Within r²SCAN, GdY3Au4 (space group Pm) is found to have an energy above hull of 10 meV/atom, a cohesive energy of 4.69 eV/atom, a states at Fermi level of 0.75 per eV per atom, an unenhanced Sommerfeld coefficient of 14.24 mJ/(mol K²), a density of 10.49 g/cm³ and a formation energy with spin-orbit coupling of -0.968 eV/atom.